Computed values

compound & symmetry & method & result \\
\hline
NiPd$_5$As$_4$ & C2/m, #12 & r²SCAN & Ni-3d N(E$_F$) per eV per Ni atom 0.31; Pd-4d N(E$_F$) per eV per Pd atom 0.28; As-4s N(E$_F$) per eV per As atom 0.063; As-4p N(E$_F$) per eV per As atom 0.37 \\
CaZn3Al2 & Cmcm & r²SCAN & Ca-3d N(E$_F$) per eV per Ca atom 0.26; Zn-3d N(E$_F$) per eV per Zn atom 0.007; Al-3p N(E$_F$) per eV per Al atom 0.19 \\